## Zr6FeSn2 (space group P-62m)
PBEsol+DMFT results
γ<sub>el</sub>: 29.106 mJ/(mol K²)

## Co3Ni (space group P63/mmc), -2.4% uniaxial strain along [1-100], other dimensions held
PBEsol+DMFT results
γ<sub>el</sub>: 77.28 mJ/(mol K²)

## orthorhombic CaOPdS<sub>2</sub> (space group No. 63)
PBEsol+DMFT results
γ<sub>el</sub>: 9.175 mJ/(mol K²)

## BaPbMo2O6 (space group Fm-3m)
PBEsol+DMFT results
γ<sub>el</sub>: 15.47 mJ/(mol K²)